M'-type YTaO$_4$, strained +4.5% in shear between [010] and [100]
functional: PET-MAD-S 1.6 (machine-learned potential)
lowest zone-center optical phonon frequency (negative if imaginary): 114.3 cm-1

Sr$_2$ZnO$_2$Br$_2$ in C2/m, No. 12, ε$_{biax}$ = -1% in the (100) plane
functional: r²SCAN
lowest zone-center optical phonon frequency (negative if imaginary): 63.29 cm-1
mean high-frequency relative permittivity: 3.525
orientationally averaged refractive index in the long-wavelength limit: 1.878

wurtzite GaN in P63mc, +6.75% shear strain between [1-100] and [11-20]
functional: HSE
lowest zone-center optical phonon frequency (negative if imaginary): 140.9 cm-1

CuPS$_3$ in P4$_2$/mnm, No. 136, +3.6% axial strain in the [001] direction
functional: r²SCAN
lowest zone-center optical phonon frequency (negative if imaginary): 42.82 cm-1
mean high-frequency relative permittivity: 6.655
orientationally averaged refractive index in the long-wavelength limit: 2.580

yttrium scandium indium nitride Y$_2$ScInN$_4$ in P4/mmm, No. 123, ε$_{biax}$ = -1.5% in the (001) plane
functional: PET-MAD-S 1.6 (machine-learned potential)
lowest zone-center optical phonon frequency (negative if imaginary): -136.5 cm-1

W5Cr in P4/mmm
functional: HSE
lowest zone-center optical phonon frequency (negative if imaginary): 91.75 cm-1

InGa4Sb5 in I-4m2
functional: r²SCAN
lowest zone-center optical phonon frequency (negative if imaginary): 39.73 cm-1
orientation-averaged phonon thermal conductivity at 300 K: 15.47 W m-1 K-1
κ$_{ph}$(300 K) perpendicular to the c axis: 17.83 W m-1 K-1
average lattice thermal conductivity of the isotopically pure crystal at 300 K: 15.69 W m-1 K-1
measured: Ga0.8In0.2Sb (alloy, F-43m): thermal conductivity 0.068 W/(cm K) (polycrystal, 300 K)

rhodium cadmium antimonide Rh$_3$Cd$_2$Sb in P$\bar{3}$m1, No. 164
functional: HSE
lowest zone-center optical phonon frequency (negative if imaginary): 84.45 cm-1

Al8P4As3Sb in P3m1, -2.25% uniaxial strain along [11-20]
functional: GGA-PBEsol
lowest zone-center optical phonon frequency (negative if imaginary): 32.38 cm-1

cadmium antimonide CdSb$_2$ in I4$_1$22, No. 98, ε$_{biax}$ = -0.75% in the (110) plane
functional: r²SCAN
lowest zone-center optical phonon frequency (negative if imaginary): 37.28 cm-1

KLaTe2 in R-3m
functional: r²SCAN
lowest zone-center optical phonon frequency (negative if imaginary): 86.31 cm-1
mean high-frequency relative permittivity: 5.573
orientationally averaged refractive index in the long-wavelength limit: 2.361
Δn (n$_e$ − n$_o$): -0.352

lutetium telluride Lu$_2$Te$_3$ in P2$_1$/m, No. 11
functional: GGA-PBEsol
lowest zone-center optical phonon frequency (negative if imaginary): 37.66 cm-1

BeZn$_5$S$_4$Se$_2$ in P3m1, No. 156
functional: MACE-MPA-0+D3(BJ) (machine-learned potential)
lowest zone-center optical phonon frequency (negative if imaginary): 39.18 cm-1

10H-SiC in P3m1, No. 156, at p = 16 GPa
functional: GGA-PBEsol
lowest zone-center optical phonon frequency (negative if imaginary): 90.09 cm-1
mean high-frequency relative permittivity: 7.043
orientationally averaged refractive index in the long-wavelength limit: 2.654
Δn (n$_e$ − n$_o$): 0.054
measured: SiC (3C, F-43m) at ambient pressure: electronic permittivity 6.52 (index squared extrapolated to zero photon energy, refractive index extrapolation); SiC (hexagonal, P63mc) at ambient pressure: refractive index 2.57 (single crystal, at 2000 nm, 298 K); SiC (α (4H or 6H)) at ambient pressure: size of the birefringence 0.043 (single crystal, at 589 nm)

wurtsalt ZnZrN$_2$, at p = 2.5 GPa
functional: GGA-PBEsol
lowest zone-center optical phonon frequency (negative if imaginary): 102.1 cm-1

Cd$_2$Sn$_2$SSe$_3$ in Pmm2, No. 25
functional: MACE-MPA-0 (machine-learned potential)
lowest zone-center optical phonon frequency (negative if imaginary): -65.05 cm-1

MgLi$_2$SnSSe$_3$ in Cm, No. 8
functional: PET-OMat-S (machine-learned potential)
lowest zone-center optical phonon frequency (negative if imaginary): 69.14 cm-1

lutetium cobalt germanide LuCo$_2$Ge$_2$ in I4/mmm, No. 139, +1.5% axial strain in the [001] direction
functional: MACE-MPA-0 (machine-learned potential)
lowest zone-center optical phonon frequency (negative if imaginary): 50.35 cm-1

La2AlSi in P21/m
functional: PET-MAD-S 1.6 (machine-learned potential)
lowest zone-center optical phonon frequency (negative if imaginary): 67.50 cm-1

VMo3 in Immm
functional: HSE
lowest zone-center optical phonon frequency (negative if imaginary): 190.9 cm-1

chalcopyrite AgAlS2 in I-42d
functional: r²SCAN
lowest zone-center optical phonon frequency (negative if imaginary): 36.29 cm-1
orientation-averaged phonon thermal conductivity at 300 K: 1.256 W m-1 K-1
κ$_{ph}$(300 K) perpendicular to the c axis: 1.307 W m-1 K-1
c-axis lattice thermal conductivity at 300 K: 1.154 W m-1 K-1
average lattice thermal conductivity of the isotopically pure crystal at 300 K: 1.261 W m-1 K-1

strontium aluminum telluride SrAl$_2$Te$_4$ in P4/nbm, No. 125, biaxially strained by -3% in the (110) plane, cell otherwise fixed
functional: GGA-PBEsol
lowest zone-center optical phonon frequency (negative if imaginary): 36.59 cm-1

Rb$_2$Na$_2$SeTe in P4mm, No. 99
functional: PET-OMAD-S (machine-learned potential)
lowest zone-center optical phonon frequency (negative if imaginary): 52.60 cm-1
orientation-averaged phonon thermal conductivity at 300 K: 0.903 W m-1 K-1
κ$_{ph}$(300 K) perpendicular to the c axis: 0.992 W m-1 K-1
c-axis lattice thermal conductivity at 300 K: 0.725 W m-1 K-1
average lattice thermal conductivity of the isotopically pure crystal at 300 K: 0.906 W m-1 K-1

In4Al3Sb6As in R3m
functional: GGA-PBEsol
lowest zone-center optical phonon frequency (negative if imaginary): 21.83 cm-1